DFT results

Tl2MgH4 [I4/mmm] | r²SCAN | unit cell volume (Z = 2): 215.4 Å³
Li4P2O8·4H2O [P2_1/c] | r²SCAN+rVV10 | unit cell volume: 476.3 Å³ | number of atoms in the cell: 52
NaSnN [P63mc] | SevenNet-0 (machine-learned potential) | unit cell volume: 108.1 Å³ | number of formula units Z: 2
BaCaS2 [P6_3/mmc] | PBEsol+D3(BJ) | unit cell volume: 205.6 Å³ | number of formula units Z: 2
ZrVP [Pnma] | GGA-PBE | unit cell volume (Z = 4): 184.2 Å³
KAlTe2 [Cccm] | r²SCAN | unit cell volume (16 atoms): 578.7 Å³
silver gallium telluride [I-42d] | r²SCANh | unit cell volume (Z = 4): 489.0 Å³
CsLiPdO2 [C2/m] | GGA-PBEsol | unit cell volume (20 atoms): 361.6 Å³
TiVC [R3m] | PET-OMAD-S (machine-learned potential) | unit cell volume (hexagonal axes): 104.9 Å³ | number of formula units Z: 3
AgFeCl3 [Cc] | r²SCAN+rVV10 | unit cell volume (Z = 4): 411.2 Å³
TaMo5 [P2/m] | WC | unit cell volume: 94.88 Å³ | number of atoms in the cell: 6
W2PtPd3 [Pmm2] | PET-MAD-S 1.6 (machine-learned potential) | unit cell volume (6 atoms): 89.98 Å³ | volume per atom: 15.00 Å³
K2NaIrO6 [Fm-3m] | r²SCAN | unit cell volume (40 atoms): 567.2 Å³
Sc2Co3Si [P6_3/mmc] | MACE-MPA-0 (machine-learned potential) | unit cell volume: 162.4 Å³ | number of formula units Z: 2
HfSnGe3SiN8 [Pm] | GGA-PBE | unit cell volume: 191.7 Å³ | number of formula units Z: 1
CuGaOS [P2_1/c] | HSE | unit cell volume: 274.5 Å³ | number of formula units Z: 4